We ran r2SCAN meta-GGA on Ni2Pd3H (space group I4/mmm) and found that its formation energy per atom is 0.04 eV atom⁻¹.
We ran r2SCAN meta-GGA on Zn4InAs3 (zinc indium arsenide) (space group #166) and found that its Re(ε) at 633 nm is 20 and its imaginary dielectric function ε2(633 nm) is 15.
We ran MACE-MPA-0 (machine-learned potential) on RuRh2Pd intermetallic (space group #123) (remark: without LO-TO splitting) and found that its highest Γ-point phonon frequency is 195 cm^-1.
We ran r2SCAN meta-GGA on La2O4 (space group #71) and found that its average atomic basin volume of lanthanum from Bader analysis is 18.9 Å³ and its average atomic basin volume of oxygen from Bader analysis is 15.3 Å³.
When Fd-3m Mg2GeO4(111) on Pnna BiNbO4(010) is calculated with r2SCAN+rVV10 with HSE06 band edges, the valence band offset of the film with respect to the substrate is -0.419 eV and the conduction band offset of the film with respect to the substrate is 0.689 eV.
When Mg10MnBi6Te2 (magnesium manganese bismuth telluride) (space group #6) is calculated with r2SCAN+rVV10, the density is 5.55 g/cm³, the energy relative to competing phases is 33 meV atom⁻¹ and the atomization energy per atom is 2.61 eV atom⁻¹.
When KIn5I6 (potassium indium iodide) (space group #12) is calculated with r2SCAN+rVV10, the cell volume per atom is 41.3 Å³ per atom.
When Ga2GeSbAs (space group #44) (wavelength: 850, thickness: 800, diameter: 10, bias: 2.8, gap: HSE06, bands: hse06) is calculated with AMSET (on HSE06's bands), the electron drift mobility in the photodiode is 3227.9 cm²/Vs and the mobility μp of holes in the photodiode material is 1488.5 cm²/Vs.
When MoO2F2 (space group #63) (T = 300 K) is calculated with r2SCAN+rVV10, the a-axis lattice thermal conductivity is 6.2 W/m·K, the lattice thermal conductivity along the b axis is 6.0 W/m·K and the c-axis lattice thermal conductivity is 1.5 W/m·K.
We ran PBEsol+DMFT at 600 K with a fixed double counting on FeSiB (space group #12) and found that its relative DMFT spectral weight of the magnetic ions at the poorer gap edge (taken as 0 for no gap or a gap set by a wide band) is 0.00 % and its average long-lived magnetic moment of the Fe atoms from DMFT is 0.50 μB.
We ran r2SCAN+rVV10 with HSE06 band edges on the rhombohedral Al6Ge5 (11-20)/cubic Si (111) heterojunction and found that its valence band offset of the film with respect to the substrate is 0.29 eV.
We ran r2SCAN meta-GGA on Co2Pd intermetallic (space group #62) and found that its C44 is 46.9 GPa, its C55 is 50.4 GPa and its C66 is 41.7 GPa.
We ran HSE06 hybrid DFT on Sr2NiRhO5 (strontium nickel rhodium oxide) (space group #9) and found that its calculated Eg^dir is 1.09 eV.
When ZnGeAsP (space group #24) is calculated with r2SCAN meta-GGA, the magnitude of e²qQ/h at the Ge site is 2.85 MHz, the Ge NQR frequency ν_NQR (highest line) is 0.461 MHz, the Vzz(As) is -18.4 ×10²¹ V/m², the EFG asymmetry parameter η at the As site is 0.72, the magnitude of e²qQ/h at the As site is 139 MHz and the As NQR frequency ν_NQR (highest line) is 75.1 MHz.
When mobile holes (h⁺) in rhombohedral MoS2 is calculated with HSE06 with spin–orbit coupling, the largest ratio of power factor to scattering time at 300 K is 3.5 ×10¹⁰ W/(m K² s), the largest ratio of power factor to scattering time at 600 K is 9.8 ×10¹⁰ W/(m K² s) and the largest ratio of power factor to scattering time at 900 K is 21 ×10¹⁰ W/(m K² s).
We ran r2SCAN meta-GGA on Ca4InGe (calcium indium germanide) (space group #15) and found that its resistivity × MFP, worst axis is 337 ×10⁻¹⁶ Ω m².